DFT results

| crystal | space group | system | theory | remark | N2 dissociation barrier relative to the adsorbed molecule at the r2SCAN level [eV] | r²SCAN transition state energy for dissociative chemisorption of N2 [eV] | adsorption energy ΔE_ads of N2 dissociated into neighboring fragments, calculated with r2SCAN [eV] |
|---|---|---|---|---|---|---|---|
| orthorhombic InNiNd2 | No. 63 | (010) slab | DFT (r2SCAN) | on (010), next to In and Nd | 1.53 | -0.65 | -3.58 |